Calculated properties

With r²SCAN+rVV10, we obtain for ScSiSe3 (R-3) (at 300 K) a single-grain lattice thermal conductivity κ_l (a axis, 100 nm grain) of 6.1 W/(m K), an intragrain lattice thermal conductivity along b for a grain size of 100 nm of 6.1 W/(m K) and a lattice thermal conductivity along the c axis within a single 100 nm grain of 0.78 W/(m K).
Calculations on SnY4Te4 (C2/m, No. 12) with HSE06 + SOC yield an intrinsic carrier concentration at 300 K of 6.9e+19 per cm³, an intrinsic carrier concentration at 600 K of 8.7e+19 per cm³ and an intrinsic carrier concentration at 900 K of 1.2e+20 per cm³.